## LiMnNiSi [F-43m], transition: Curie
PBE linear response, Monte Carlo results
Curie temperature by linear response: 1045 K

## K2Mn5O10 [C2/m], transition: Curie
PBE+U linear response, Monte Carlo results
Curie temperature by linear response: 166 K